Simulation summary

Ti5Nb [Amm2, orthorhombic]; r2SCAN meta-GGA; magnetic moment 0.00 μB/formula unit
SrYBi3Nb2O11Te [P2_1, monoclinic]; r2SCANh; magnetic moment 0.00 μB/formula unit
CuZn2AlSe4 [I-42m, tetragonal]; r2SCAN meta-GGA; magnetic moment 0.00 μB/formula unit
La3O3Se [R-3, rhombohedral]; r2SCAN+rVV10; magnetic moment 0.00 μB/formula unit
AlSnTe [R-3m, rhombohedral]; r2SCAN+rVV10; magnetic moment 0.00 μB/formula unit
Cu7Si [P-6m2, hexagonal]; r2SCAN+rVV10; magnetic moment 0.00 μB/formula unit
Ga8C [C2/c, monoclinic]; r2SCAN meta-GGA; magnetic moment 0.00 μB/formula unit
AuBSe2 [I-42d, tetragonal]; r2SCAN+rVV10; magnetic moment 0.00 μB/formula unit